Simulation summary

Within r2SCAN, Mg4RhGa (I4/mcm) is found to have a shear modulus of 19.2 GPa, a Young's modulus of 52.2 GPa, a Poisson ratio of 0.36, a density of 3.89 g/cm³, a hydrostatic bulk modulus of 62.5 GPa and a universal anisotropy index of 12.

Within r2SCAN, CaNiH3 (Pm-3m, cubic) is found to have a shear modulus of 60 GPa and a Young's modulus of 151 GPa.

MgFeIr6 (P4/mmm, tetragonal) was studied in r2SCAN, where its shear modulus equals 131 GPa, its Young's modulus equals 339 GPa, its Poisson ratio equals 0.30, its density equals 18.1 g/cm³, its hydrostatic bulk modulus equals 279 GPa and its universal anisotropy index equals 0.74.

Sr7Ge6 (Pnma) was studied in r2SCAN, where its shear modulus equals 25.9 GPa, its Young's modulus equals 62.9 GPa, its Poisson ratio equals 0.22, its density equals 4.41 g/cm³, its hydrostatic bulk modulus equals 36.6 GPa and its universal anisotropy index equals 0.23.